## NaHgPO4 (space group Cmcm)
r²SCAN, Reuss's bound at 300 K results
bulk modulus (Reuss bound) at room temperature calculated with r²SCAN: 59.5 GPa